DFT results

Task: estimate the DFT (r2SCAN) result for HgCu2SiTeS3 [Cm] (T = 300 K).
Answer: frequency ω at which the normalized cumulative κL reaches 50% 29 cm⁻¹ and frequency ω at which the normalized cumulative κL reaches 90% 83 cm⁻¹